Ni2Ge3O8 in C2/m | hybrid DFT (HSE06) | size of the largest magnetic moment inside any nickel atomic sphere 1.70 Bohr magnetons